compound & space group & case & functional & outer atoms move out from slab middle (Se) [Å] \\
\hline
monoclinic Sb$_4$(P$_2$Se$_6$)$_3$ (100) surface & P2$_1$/c, monoclinic & Se (out of 3 Se) termination above Sb, P, Se, 2 Se (out of 3 Se) and Se & r²SCAN+rVV10 & 0.04 \\